1. SrSn (space group Cmcm, no. 63): DFT (LDA) density of states N(E) averaged over approximately EF ± 0.2 eV 0.489 states/eV per atom